First-principles data

When V2Fe3Pt3 (Pmmm, No. 47) is calculated with r²SCAN, the G-modulus is 103 GPa, the Young's modulus is 262 GPa, the Poisson's ratio σ is 0.27, the D_calc is 13 g/cc, the hydrostatic bulk modulus is 189 GPa and the universal elastic anisotropy (AU) is 0.84.

When TeO2 (Fdd2) (+2% biaxial strain in the (001) plane) is calculated with r²SCAN, the static dielectric constant ε0 is 20. When unstrained TeO2 (P41212) is measured, the static permittivity is 23.4 (single crystal, 298 K).

When MgCo2Sn (Fm-3m, No. 225) (double counting: fixed, bands: pbesol, kelvin: 600) is calculated with PBEsol+DMFT at 600 K with a fixed double counting, the magnetic-ion contribution to the states at the poorer edge of the DMFT gap (0 if there is no gap or a wide band sets it) is 0.00 %.

When ordered W0.75Mo0.25O3 (I4mm, No. 107) (uniaxially strained by +1.2% along [100]) is calculated with evGW0@r²SCAN (remark: doubtful), the imaginary part of the refractive index at 589 nm is 0.068.

We ran r²SCAN on Ag2PdCl6 (Pnnm, No. 58) and found that its Pd–Cl nearest-neighbor distance is 2.34 angstrom and its Ag–Cl nearest-neighbor distance is 2.61 angstrom.

We ran r²SCAN+rVV10 on In(101) on SnO2-ended BaSnO3(001) (cubic perovskite structure) (remark: this method failed a lab check: a work of adhesion's change between two substrates) and found that its work of separation is 1.16 J m⁻², its work of adhesion (lesser of the work of separation and twice the metal surface energy) is 1.03 J m⁻² and its θc is 0 °.

When LaZn3P3 (P6_3/mmc, No. 194) is calculated with r²SCAN with spin–orbit coupling, the spin-splitting energy ΔE (VB) is 0.00 meV, the spin-splitting coefficient αVB is 0.00 eV Å, the conduction-electron spin splitting is 0.00 meV and the conduction-band spin-splitting coefficient α is 0.00 eV Å.

When ordered BaSe0.75S0.25 (Pmmm, No. 47) is calculated with r²SCAN+rVV10, the Vzz at the S nucleus is 0.42 ×10²¹ V/m², the EFG asymmetry parameter η at the S site is 0.62, the abs(CQ) for S is 0.711 MHz and the highest ν_NQR(S) is 0.377 MHz.

We ran r²SCAN+U on EuCo2As2 (I4/mmm, No. 139) and found that its site-averaged Eu spin moment (incl. induced contributions) is 7.1 μ_B and its site-averaged Co spin moment (incl. induced contributions) is 0.86 μ_B.

We ran r²SCAN on Y6P2Se3S (C2/m) and found that its G-modulus is 55.1 GPa, its Young's modulus is 136 GPa, its Poisson's ratio σ is 0.24, its D_calc is 5.16 g/cc, its hydrostatic bulk modulus is 86.0 GPa and its universal elastic anisotropy (AU) is 0.82.

We ran r²SCAN on Cu2ZnSnSe3S (Cm, No. 8) and found that its mean phonon frequency is 155 cm-1, its Debye temperature ΘD based on the mean phonon frequency ⟨ω⟩ is 298 K, its widest gap in the phonon density of states is 45 cm-1, its ZPVE is 28.9 meV atom⁻¹ and its heat capacity per unit mass at constant volume and 298 K is 0.325 J/(g K).

We ran r²SCAN+rVV10 with HSE06 band edges on Cu-site Ni (Ni(Cu)) in Cu2CdGeTe4 (I-42m, No. 121) (Δμ at the growth limit of lowest defect ΔHf) (remark: further charges may be stable) and found that its ΔEf(q = 0) with the Fermi energy at the VBM is 0.78 eV and its ΔEf(q = -1) with the Fermi energy at the VBM is 1.52 eV.

When the (100) surface of Pt5SnP (P4/mmm) (ending in half a plane of Pt2Sn over Pt3P) is calculated with r²SCAN, the half the trace of the surface stress tensor (tensile positive) is 1.7 N/m.

We ran r²SCAN on SrAu2In5 (Immm, No. 71) and found that its Vzz at the Sr nucleus is 5.45 ×10²¹ V/m², its EFG asymmetry parameter η at the Sr site is 0.05, its abs(CQ) for Sr is 40.2 MHz and its highest ν_NQR(Sr) is 6.70 MHz.

When In-site Cr (Cr(In)) in Ca3InP3 (Pnma, No. 62) is calculated with r²SCAN with HSE06 band edges, the no-phonon line energy for electron trapping by the defect in charge state 0 is 0.85 eV, the relaxation energy for electron capture in charge state 0 is 0.35 eV, the ⟨ħω⟩ (e⁻ capture, initial q = 0) is 32 meV, the lower bound on the Huang–Rhys factor S for electron capture in charge state 0 is 10.9, the classical barrier for nonradiative electron capture in the 0 charge state is 0.18 eV and the luminescence band maximum for radiative capture of an electron by the defect with charge 0 is 0.50 eV.

We ran r²SCAN+rVV10 with HSE06 band edges on Sb-site W (W(Sb)) in CuSbS3 (R-3, No. 148) (Δμ at the growth limit of lowest defect ΔHf) and found that its midgap formation energy is 1.19 eV.

When Nb2MoO6 (P-31m) (P-31m order with 33% unlike pairs) is calculated with PET-OMAD-S (machine-learned potential), the atomic volume is 11 A^3/atom.

We ran r²SCAN+rVV10 on La5Al2Se2 (Cmce, No. 64) and found that its total magnetic moment per atom is 0.1 Bohr magnetons per atom.

We ran r²SCAN+rVV10 on KGaAl2Br8 (R-3) and found that its energy spacing of the two uppermost valence bands is 0.62 eV.

We ran r²SCAN on Zr8C2N3 (C2/m) and found that its atomic volume is 15 A^3/atom.

We ran r²SCAN on La2RhPd3Sb4 (P-4m2) and found that its ρλ along the worst axis is 36.9 ×10⁻¹⁶ Ω m².

We ran r²SCAN on Sc4FeCu (P4/mmm, No. 123) and found that its C11 is 97.3 GPa, its C12 is 66.3 GPa, its C13 is 47.6 GPa, its C33 is 100 GPa, its C44 is 36.8 GPa and its C66 is 35.6 GPa.

We ran r²SCAN on Ca2Cu3Zn2 (C2/m, No. 12) and found that its real part of the dielectric constant at a wavelength of 633 nm is -9.8 and its ε2 at 633 nm is 7.1.

When CaBe13 (Fm-3c, No. 226) is calculated with r²SCAN, the avg. Bader vol. (Ca) is 12.4 Å3 and the avg. Bader vol. (Be) is 9.4 Å3.